Computed values

Crystal, Symmetry, Method, Result
SrPtNpO6, "P-31c, No. 163", r2SCAN, valence band effective density of states Nv at 300 K 1e+20 per cm³; energy separation to the next valence band of the same spin 0.00 eV; absolute energy difference between the majority- and minority-spin VBMs 0.03 eV
Re3CoOs, "Cmcm, No. 63", r2SCAN, mean atomic volume 14 Å^3/atom